Calculated properties

Formula  Space group  Method  Remark  Direct absorption onset at α = 1 μm⁻¹ [eV]  Theoretical onset energy in excess of the band gap Eg [eV]  Direct absorption onset at α = 10 μm⁻¹ [eV]  Direct-transition absorption coefficient α(589 nm) [per μm]  Ideal solar cell efficiency for a 0.5 μm thick absorber with direct absorption only [%]
CsOH·3H2O  P2_1/c  r2SCAN+rVV10 shifted to the HSE06 gap  -  6.83  0.32  7.85  0.00  0.0
SmLiS2  R-3m  r2SCAN shifted to the HSE06 gap  4f levels left out  3.65  0.97  3.70  0.00  0.5
BeCsBr3  C2/m  r2SCAN+rVV10 shifted to the HSE06 gap  -  6.31  0.15  6.76  0.00  0.0
Bi2NaKCl8  P2/m  r2SCAN shifted to the HSE06 gap+SOC  -  3.09  0.29  3.44  0.00  3.4
K2CaI2Cl2  I4/mmm  r2SCAN+rVV10 shifted to the HSE06 gap  -  5.15  0.04  5.62  0.00  0.0
KHg2PdF8  P-1  r2SCAN shifted to the HSE06 gap  -  3.34  0.06  4.69  0.00  1.1
Ag5YCl8  I-4  r2SCAN shifted to the HSE06 gap  -  4.03  0.72  4.95  0.00  0.1
PaPbLi2Cl8  P-1  r2SCAN+rVV10 shifted to the HSE06 gap  -  4.52  1.21  6.63  0.00  0.2